Calculated properties

| Crystal | Space group | Theory | Result |
|---|---|---|---|
| Ag3AsSe3 | R3c | GGA-PBEsol | volume of the unit cell (hexagonal axes) 935.5 Å³; number of formula units Z 6 |
| ZnZr3C2 | No. 194 | r²SCAN | volume of the unit cell (Z = 2) 189.7 Å³ |
| K2CdCl4 | No. 12 | GGA-PBEsol | volume of the unit cell (14 atoms) 373.2 Å³; volume per atom 26.66 Å³ |
| 3R-gallium(II) selenide | - | rev-vdW-DF2 | volume of the unit cell (hexagonal axes) 298.0 Å³; number of atoms in the cell 12 |
| strontium orthoborate (Sr3(BO3)2) | No. 167 | r2SCAN+rVV10 | volume of the unit cell (hexagonal axes, Z = 6) 874.5 Å³ |
| LaNiGe2Si | No. 44 | r²SCAN | volume of the unit cell 182.1 Å³; number of atoms in the cell 10; volume per atom 18.21 Å³ |
| Hg3ZnCl4 | No. 2 | r2SCAN+D4 | volume of the unit cell 420.3 Å³; number of atoms in the cell 16 |
| Pb3SeO6 | No. 148 | r2SCAN+rVV10 | volume of the unit cell (hexagonal axes, Z = 3) 432.3 Å³ |
| Ti2TaAl3 | No. 65 | optB88-vdW | volume of the unit cell 196.0 Å³; number of formula units Z 2 |
| C54 TiSi2 | Fddd | r²SCAN | volume of the unit cell (24 atoms) 335.3 Å³ |
| Al5P3AsSb | R3m | r²SCAN | volume of the unit cell (hexagonal axes) 678.8 Å³; number of formula units Z 3; volume per atom 22.63 Å³ |
| K2BaNb2O7 | No. 139 | r²SCAN | volume of the unit cell (24 atoms) 354.2 Å³ |
| Gd3Cu2AgO6 | No. 12 | HSE | volume of the unit cell (Z = 2) 396.7 Å³; volume per atom 16.53 Å³ |
| BaSn2 | No. 191 | r2SCAN+SOC | volume of the unit cell (Z = 1) 108.0 Å³; volume per atom 36.00 Å³ |
| Zn2PN3 | No. 36 | r²SCAN | volume of the unit cell 250.6 Å³; number of atoms in the cell 24; volume per atom 10.44 Å³ |
| MnAlSi2 | No. 63 | r²SCAN | volume of the unit cell (Z = 8) 488.0 Å³ |